| Compound | System | Method | Result |
|---|---|---|---|
| CdSb-type SbZn | N_Sb, optimal growth conditions for forming the defect | r2SCAN with HSE06 band edges | defect formation energy of the 0 charge state for EF at the valence band edge 2.83 eV; defect formation energy of the -1 charge state for EF at the valence band edge 3.19 eV; defect formation energy of the -2 charge state for EF at the valence band edge 3.23 eV; defect formation energy of the -3 charge state for EF at the valence band edge 3.95 eV; defect formation energy of the -4 charge state for EF at the valence band edge 4.93 eV |
| wurtzite BeSe | Ga_Be, optimal growth conditions for forming the defect | r2SCAN with HSE06 band edges | defect formation energy of the +1 charge state for EF at the valence band edge -0.89 eV; defect formation energy of the 0 charge state for EF at the valence band edge 2.02 eV; defect formation energy of the -1 charge state for EF at the valence band edge 5.01 eV |